Simulation summary

At the r2SCAN+rVV10 level, K2RuOsP2 (P-4m2, no. 115) shows a theoretical band gap with spin-orbit coupling of 0.00 eV.
At the r2SCAN meta-GGA level, ordered Ca2Ge0.5Si0.5 (R-3m, no. 166) shows a shear modulus of 27.1 GPa, a Young's modulus of 65.9 GPa, a Poisson ratio of 0.22, a density of 2.35 g/cm³, a hydrostatic bulk modulus of 38.6 GPa and a universal anisotropy index of 0.34.